Formula	Symmetry	Functional	Absorption cross section per unit volume of a small sphere in water from 400 to 700 nm [μm²/μm³]	Absorption cross section per unit volume of a small sphere in water from 700 to 1350 nm [μm²/μm³]
tetragonal YIrGa₄Al	P4/mmm, no. 123	r2SCAN	16	5.4
Ag2ICl2	Immm	r2SCAN+rVV10	27	5.8
rhombohedral CaZrBi₂	R3̄m, no. 166	r2SCAN+rVV10	13	6.8
orthorhombic Y₂ScPdGa₃Ge₂	Amm2, no. 38	r2SCAN	11	4.5
tetragonal ordered IrIn₀.₅Ga₀.₅	P4/mmm, no. 123	r2SCAN	18	7.7
tetragonal Sr₂Pt₄GaGe₃	P4̄m2, no. 115	r2SCAN	29	5.5
orthorhombic TiAl	Pnma, no. 62	r2SCAN	14	4.4
orthorhombic YFeRu	Imma, no. 74	r2SCAN	15	3.9